r2SCAN run on ordered EuCd0.5Zn0.5Ge (space group P3m1) finished: first-neighbor distance r(Zn–Ge) = 2.62 Å, first-neighbor distance r(Cd–Ge) = 2.64 Å, first-neighbor distance r(Eu–Ge) = 3.15 Å